DFT results

## NiIrSb3 (space group Pnma)
DFT-PBEsol results
atomic volume: 20.1 A^3/atom

## monoclinic Ca4PdIn (space group C2/c)
DFT-r2SCAN results
unscreened plasma energy of the conduction electrons: 2.58 eV
minimum principal-axis bare plasma energy ħω_p,min: 2.38 eV
lowest bulk plasmon energy: 9.71 eV
localised surface plasmon Q factor (−ε_1/ε_2) for 633 nm light: 0.94
α_s (opaque sample): 36 %
light transmittance τ_v of a 10 nm layer: 44 %

## monoclinic Cs2CeTb2Se6 (space group C2/m)
r2SCAN+rVV10 shifted to the HSE06 gap results
n(589 nm, E ⊥ ab): 2.28
refractive index for 589 nm light polarised parallel to the a-axis: 2.70
refractive index along the b axis at 589 nm: 2.71

## orthorhombic LuSc2In2N5 (space group Imm2)
DFT-PBEsol results
remark: doubtful
effective mass of electrons: 0.81 m_0

## trigonal Ca3Cd2Cu2As4 (space group P-3m1)
PET-OMAD-S (machine-learned potential) results
remark: without LO-TO splitting
highest-frequency Γ mode without LO–TO splitting: 233 1/cm

## hexagonal Hf2MoB6 (space group P6/mmm)
DFT-r2SCAN results
optical dielectric constant (real part, 633 nm): -2.4
ε″(633 nm): 14

## alpha-Ca(BH4)2 (space group Fddd), electrons in the conduction band
HSE06 + spin-orbit coupling results
peak thermoelectric power factor per relaxation time at 300 K: 3.6 ×10¹⁰ W/(m K² s)
peak thermoelectric power factor per relaxation time at 600 K: 9.9 ×10¹⁰ W/(m K² s)
peak thermoelectric power factor per relaxation time at 900 K: 17 ×10¹⁰ W/(m K² s)

## tetragonal RuPd2Al3 (space group P4/mmm)
DFT-r2SCAN results
colour parameter L*: 78
color coordinate a*: -2
CIELAB b*: 16
CIELAB chroma C*: 16

## hexagonal V2WB6 (space group P6/mmm), Ti incorporated on the vanadium sublattice (Ti_{V}), site fraction 1/6
r2SCAN-L results
density of states within about 0.4 eV of the Fermi energy: 0.433 states/eV per atom

## hexagonal NaRh6B4 (space group P6/mmm)
DFT-r2SCAN results
mass per unit volume: 7.52 g cm⁻³
E_hull (compound itself excluded from the hull): 166 meV per atom
atomization energy per atom: 5.54 eV atom⁻¹
total DOS at the Fermi energy: 0.61 per eV per atom

## orthorhombic InS (space group Pnnm)
DFT-r2SCAN results
first-order pressure coefficient of the electronic gap: -287 meV/GPa
theoretical volume deformation potential of the band gap a_V: 5.69 eV
theoretical change in the smallest direct energy gap per unit volumetric strain: 0.88 eV
K: 19.8 GPa

## zinc-blende AlAs, Te–vacancy defect pair (Te_{As}–Va_{As})
DFT-HSE06 results
remark: the host may rearrange around Te_As–v_As(-1); Te_As–v_As can rearrange into a lower defect
binding energy E_b (Fermi level at the conduction band minimum, isolated defects minus complex): 0.98 eV

## mullite-type Bi2Al4O9, Fe incorporated on the Al sublattice (Fe_{Al})
r2SCAN, against HSE06's band edges results
donor transition level below the conduction band minimum: 3.36 eV
E_A − E_V: 3.67 eV
deepest defect transition level, from the nearer of the VBM and CBM: 0.73 eV

## MoAlP (space group I4mm)
DFT-r2SCAN results
product of resistivity and electron mean free path along the least favourable axis: 129 ×10⁻¹⁶ Ω m²

## tetragonal BaPt2Zn2 (space group I4/mmm), 3 GPa
AM05 results
density of states within about 0.2 eV of the Fermi energy: 0.374 states/eV per atom

## ZnHfO3 (space group R3c)
DFT-r2SCAN results
mass per unit volume: 8.40 g cm⁻³
E_hull (compound itself excluded from the hull): 70 meV per atom
atomization energy per atom: 6.14 eV atom⁻¹

## tetragonal NiAlCu2 (space group I-4m2)
DFT-HSE06 results
lowest ω_opt(Γ) (< 0 if imaginary): 155.1 1/cm

## monoclinic (Cl3)(AsF6) (space group P21/c)
r2SCAN+rVV10 results
energy spacing of the two uppermost valence bands: 0.00 eV

## delafossite AgInO2 (space group R-3m), +2% uniaxial strain along [11-20], other dimensions held
DFT-r2SCAN results
lowest ω_opt(Γ) (< 0 if imaginary): 82.61 1/cm

## tetragonal H4Pb2CuO4Br2 (space group P4mm)
DFT-PBEsol results
magnetic moment: 0.08 μB/atom

## rhombohedral Mg4ZnSe5 (space group R-3m)
DFT-HSE06 results
theoretical band gap: 1.83 eV

## orthorhombic Zn2SnSiN4 (space group Pmn21), p-type conduction
r2SCAN + spin-orbit coupling results
absolute Seebeck coefficient S(T = 600 K) at doping level N = 1e+18 cm⁻³: 703 μV K⁻¹
absolute Seebeck coefficient S(T = 600 K) at doping level N = 1e+19 cm⁻³: 505 μV K⁻¹
absolute Seebeck coefficient S(T = 600 K) at doping level N = 1e+20 cm⁻³: 309 μV K⁻¹
absolute Seebeck coefficient S(T = 600 K) at doping level N = 1e+21 cm⁻³: 129 μV K⁻¹

## double perovskite Sr2CaOsO6
r2SCAN shifted to the HSE06 gap results
theoretical onset energy in excess of the band gap E_g: 0.00 eV
direct absorption edge (α = 10 μm⁻¹): 1.35 eV
photovoltaic efficiency limit of a 0.5 μm film from direct optical transitions: 31.2 %

## monoclinic Na2PmErTe4 (space group P2/m)
r2SCAN+rVV10 results
remark: 4f levels left out
formation energy relative to the convex hull: 4 meV per atom
mass per unit volume: 5.73 g cm⁻³
heat of formation with spin-orbit effects included: -1.549 eV atom⁻¹